Computed values

* SrAu2SnS4 (I222, no. 23): r2SCAN + SOC (remark: The undoped crystal's own electrons and holes change the coefficient by 10 μV/K or more up to 10¹⁸ per cm³ at 900 K, and the second set's often at heavier doping and lower temperature too. Those values hang on the gap, and on giving electrons and holes the same relaxation time. r2SCAN usually makes a gap too narrow. HSE06 gives these bands a gap of 1.50 eV) intrinsic conductivity per unit relaxation time (σ/τ) at T = 600 K 0.00015 ×10¹⁸ per Ω m s, intrinsic conductivity per unit relaxation time (σ/τ) at T = 900 K 0.0072 ×10¹⁸ per Ω m s
* CuIn2AsTe2 (I-4m2, no. 119): r2SCAN + SOC (remark: The undoped crystal's own electrons and holes change the coefficient by 10 μV/K or more up to 10¹⁹ per cm³ at 300 K, up to 10¹⁹ at 600 K and up to 10²⁰ at 900 K, and the second set's often at heavier doping and lower temperature too. Those values, of which some even have their sign reversed, hang on the gap, and on giving electrons and holes the same relaxation time. r2SCAN usually makes a gap too narrow. HSE06 gives these bands a gap of 0.44 eV) undoped electrical conductivity over relaxation time along the a axis at 300 K 0.28 ×10¹⁸ per Ω m s, undoped electrical conductivity over relaxation time along the a axis at 600 K 0.86 ×10¹⁸ per Ω m s, undoped electrical conductivity over relaxation time along the a axis at 900 K 1.8 ×10¹⁸ per Ω m s, intrinsic c-axis conductivity per unit relaxation time (σc/τ) at T = 600 K 0.83 ×10¹⁸ per Ω m s, intrinsic c-axis conductivity per unit relaxation time (σc/τ) at T = 900 K 1.7 ×10¹⁸ per Ω m s
* alpha-GeS: HSE06 + SOC undoped electrical conductivity over relaxation time along the a axis at 900 K 0.00059 ×10¹⁸ per Ω m s, intrinsic b-axis conductivity normalised by the relaxation time τ at 900 K 0.00030 ×10¹⁸ per Ω m s, intrinsic c-axis conductivity per unit relaxation time (σc/τ) at T = 900 K 0.00039 ×10¹⁸ per Ω m s
* C (R-3m, no. 166): HSE06 + SOC intrinsic conductivity per unit relaxation time (σ/τ) at T = 300 K 18 ×10¹⁸ per Ω m s, intrinsic conductivity per unit relaxation time (σ/τ) at T = 600 K 26 ×10¹⁸ per Ω m s, intrinsic conductivity per unit relaxation time (σ/τ) at T = 900 K 34 ×10¹⁸ per Ω m s
* KPt2S3 (R-3m, no. 166): r2SCAN + SOC (remark: The undoped crystal's own electrons and holes change the coefficient by 10 μV/K or more up to 10¹⁸ per cm³ at 900 K, and the second set's often at heavier doping and lower temperature too. Those values hang on the gap, and on giving electrons and holes the same relaxation time. r2SCAN usually makes a gap too narrow. HSE06 gives these bands a gap of 2.03 eV) undoped electrical conductivity over relaxation time along the a axis at 900 K 0.0076 ×10¹⁸ per Ω m s, intrinsic c-axis conductivity per unit relaxation time (σc/τ) at T = 900 K 0.0029 ×10¹⁸ per Ω m s
* SrAgScS3 (P2_1/m, no. 11): HSE06 + SOC largest principal value of the undoped σ/τ tensor at 900 K 0.00050 ×10¹⁸ per Ω m s, undoped σ/τ along the second-best conducting axis at 900 K 0.00027 ×10¹⁸ per Ω m s, undoped σ/τ along the least conducting axis at 900 K 4.7e-05 ×10¹⁸ per Ω m s
* CdGa4Sb4S (R3m, no. 160): HSE06 + SOC undoped electrical conductivity over relaxation time along the a axis at 300 K 1.7e-05 ×10¹⁸ per Ω m s, undoped electrical conductivity over relaxation time along the a axis at 600 K 0.0094 ×10¹⁸ per Ω m s, undoped electrical conductivity over relaxation time along the a axis at 900 K 0.097 ×10¹⁸ per Ω m s, intrinsic c-axis conductivity per unit relaxation time (σc/τ) at T = 300 K 1e-05 ×10¹⁸ per Ω m s, intrinsic c-axis conductivity per unit relaxation time (σc/τ) at T = 600 K 0.0056 ×10¹⁸ per Ω m s, intrinsic c-axis conductivity per unit relaxation time (σc/τ) at T = 900 K 0.054 ×10¹⁸ per Ω m s
* ordered Ba0.25Sr0.75BiO3 (P1, no. 1): r2SCAN + SOC (remark: The undoped crystal's own electrons and holes change the coefficient by 10 μV/K or more up to 10¹⁸ per cm³ at 600 K and up to 10¹⁹ at 900 K, and the second set's often at heavier doping and lower temperature too. Those values, of which some even have their sign reversed, hang on the gap, and on giving electrons and holes the same relaxation time. r2SCAN usually makes a gap too narrow. HSE06 gives these bands a gap of 0.96 eV) intrinsic conductivity per unit relaxation time (σ/τ) at T = 300 K 7.3e-05 ×10¹⁸ per Ω m s, intrinsic conductivity per unit relaxation time (σ/τ) at T = 600 K 0.039 ×10¹⁸ per Ω m s, intrinsic conductivity per unit relaxation time (σ/τ) at T = 900 K 0.41 ×10¹⁸ per Ω m s
* Ba2SnTe2S2 (P21/m): r2SCAN + SOC (remark: The undoped crystal's own electrons and holes change the coefficient by 10 μV/K or more up to 10¹⁸ per cm³ at 900 K, and the second set's often at heavier doping and lower temperature too. Those values hang on the gap, and on giving electrons and holes the same relaxation time. r2SCAN usually makes a gap too narrow. HSE06 gives these bands a gap of 1.30 eV) intrinsic conductivity per unit relaxation time (σ/τ) at T = 600 K 0.00053 ×10¹⁸ per Ω m s, intrinsic conductivity per unit relaxation time (σ/τ) at T = 900 K 0.020 ×10¹⁸ per Ω m s
* CaBi2O4 (Imma, no. 74): r2SCAN + SOC intrinsic conductivity per unit relaxation time (σ/τ) at T = 900 K 0.00099 ×10¹⁸ per Ω m s